Crystal; Symmetry; Functional; Elastic stiffness C44 [GPa]; Elastic stiffness C55 [GPa]; Elastic stiffness C66 [GPa]
Mg5Au2; No. 72; DFT (r2SCAN); 11.3; 25.8; 42.0